Within r2SCAN, FeRu3Si2 [P4/mmm] is found to have a CIELAB lightness L* of 76, an a* (CIELAB colour) of -2, a b* coordinate in CIELAB colour space of 2 and a C* (CIELAB color) of 3.

L12 Co3Ti [Pm-3m] (under biaxial strain of -3.6% in the (111) plane, other dimensions fixed) was studied in PBEsol+DMFT, where its largest local d moment surviving at long times in the paramagnet equals 0.279 μB, its largest instantaneous d-shell magnetic moment equals 1.450 μB and its effective mass enhancement equals 1.542.

Within r2SCAN, FNbO3Zn [C2/m] is found to have an unsigned quadrupole coupling constant (QCC) of Nb of 38.4 MHz, a highest Nb NQR frequency of 6.39 MHz, an electric field gradient V_zz at F of -7.66 ×10²¹ V/m² and a η of the EFG at F of 0.05.

Within HSE06, Mo5Ni2 [C2/m] (under an applied pressure of 9 GPa) is found to have a calculated band gap of 0.00 eV.